Computed values

H<sub>6</sub>MgPt (Fm-3m, No. 225); r²SCAN; unit cell volume (32 atoms) 349.1 Å³
Gd3TlB4 (P-6m2); r²SCAN; cell volume V 129.1 Å³; number of atoms in the cell 8
IrTi<sub>4</sub>Zr (C2/m, No. 12); CHGNet 0.3.0 (machine-learned potential); unit-cell volume 209.9 Å³; number of formula units Z 2
CaSnO3 (Pnma); SevenNet-l3i5+D3(BJ) (machine-learned potential); unit cell volume (20 atoms) 251.8 Å³